First-principles data

## Mn2 O6 V1 W1 (P1)
r²SCAN+U results
K_0: 191 GPa

## Zr3NbFe4 (P4/mmm)
r2SCAN meta-GGA results
n(Zr 4d) per atom summed over filled states: 3.2
occupied Zr 4d band center relative to the Fermi level: -2.21 eV
n(Nb 4d) per atom summed over filled states: 4.3
occupied Nb 4d band center relative to the Fermi level: -2.54 eV
n(Fe 3d) per atom summed over filled states: 6.9
occupied Fe 3d band center relative to the Fermi level: -1.78 eV

## Bi1 Mg1 O3 (R3), at 600 K
r2SCAN meta-GGA results
heat-carrier mean free path (median): 23 nm
thermal-conductivity-weighted median phonon group velocity: 2.6 km/s
median phonon scattering time for heat-carrying modes: 6.8 ps

## Nb1 Ta8 W2 (C2/m)
r2SCAN meta-GGA results
optical dielectric constant (real part, 633 nm): -1.1
optical dielectric constant (imaginary part, 633 nm): 14

## Cs1 F6 Mg1 Np1 (Imma)
r²SCAN shifted to the HSE06 gap results
n_a(589 nm): 1.54
index of refraction for b-polarized light (589 nm): 1.52
index of refraction along c at a wavelength of 589 nm: 1.50

## Bi1 Mg2 Se1 (R-3m)
r2SCAN meta-GGA results
N(E_F): 0.24 per eV per atom

## Nb2WZn (P4/mmm)
r2SCAN meta-GGA results
lightness (L*): 81
redness (a*): 3
CIELAB b* (+ yellow, − blue): 2
C* (CIELAB color): 3

## Au2 Ba1 S3 Se1 Si1 (P1)
r²SCAN+rVV10 and r²SCAN results
maximum effective transverse piezoelectric stress constant of a clamped thin film: 0.29 C/m2
highest figure of merit for piezoelectric energy harvesting: 0.71 GPa

## simple cubic BaBiO3, (1 1 0) facet, terminated by half a plane of O over BaBiO
r2SCAN meta-GGA results
direction-averaged surface stress (tensile positive): 1.4 N/m

## Fm-3m NaCl(100) on Cmce BaSiN2(010), fit 2
r²SCAN+rVV10 with HSE06 band edges results
hole barrier from NaCl into BaSiN2: -3.99 eV
electron barrier from BaSiN2 into NaCl: -1.44 eV

## Bi1 Fe1 O4 (I4_1/a)
HSE06 hybrid DFT results
largest magnitude of the magnetisation integrated over one Fe-centred atomic sphere: 3.88 μB

## Ge2 Mn2 Th1 (I4/mmm)
r²SCAN with spin–orbit coupling results
magnetic anisotropy constant K: 1.99 MJ/m³
magnetocrystalline anisotropy energy: 0.59 meV per magnetic atom